Crystal; Space group; Method; Result
Zr₃BTe; Cmcm; r²SCAN; "nearest neighbours (Zr–B) 2.38 Å; nearest neighbours (Zr–Te) 2.95 Å"
RbNaSeO₃; P3̄m1; r²SCAN; "nearest neighbours (Se–O) 1.70 Å; nearest neighbours (Na–O) 2.46 Å; nearest neighbours (Rb–O) 3.00 Å"
MoB-type WB; -; r²SCAN; "nearest neighbours (B–B) 1.89 Å; nearest neighbours (W–B) 2.32 Å"
Fr₂RbAlCl₆; Fm3̄m; r2SCAN+rVV10; "nearest neighbours (Al–Cl) 2.33 Å; nearest neighbours (Rb–Cl) 3.06 Å; nearest neighbours (Fr–Cl) 3.83 Å"
Bi₃In₃S₈; R3̄m; r2SCAN+rVV10; "nearest neighbours (In–S) 2.57 Å; nearest neighbours (Bi–S) 2.83 Å"
Rb2CeBr4F2; C2/m; r2SCAN+rVV10; "nearest neighbours (Ce–F) 2.09 Å; nearest neighbours (Ce–Br) 2.82 Å; nearest neighbours (Rb–F) 2.87 Å"
NbAuAl; I4mm; r²SCAN; "nearest neighbours (Au–Al) 2.68 Å; nearest neighbours (Nb–Al) 2.82 Å"
Ba₂IrGa₆; P3̄m1; r²SCAN; "nearest neighbours (Ir–Ga) 2.50 Å; nearest neighbours (Ba–Ga) 3.40 Å"
Sc₆CuGa₅; Cmmm; r²SCAN; "nearest neighbours (Sc–Ga) 2.82 Å; nearest neighbours (Sc–Cu) 2.85 Å"
MgCrF₅; Immm; r2SCAN+U; "nearest neighbours (Cr–F) 1.85 Å; nearest neighbours (Mg–F) 1.88 Å"
ZrMnSi; P4/nmm; r²SCAN; "nearest neighbours (Mn–Si) 2.50 Å; nearest neighbours (Zr–Si) 2.77 Å"
Cs₂RbAgF₆; Fm3̄m; r²SCAN; "nearest neighbours (Ag–F) 2.07 Å; nearest neighbours (Rb–F) 2.63 Å; nearest neighbours (Cs–F) 3.34 Å"